Computed values

With r2SCAN+rVV10 with HSE06 band edges, we obtain for tellurium-site iodine in TiGeTe₆ [C2/m, monoclinic] (site 4i at 0.35 0 0.98, in the growth that favours it most) an energy of formation for net charge +1 with the electron chemical potential at the VBM of 0.72 eV, an energy of formation for net charge 0 with the electron chemical potential at the VBM of 1.28 eV and an energy of formation for net charge -1 with the electron chemical potential at the VBM of 1.84 eV.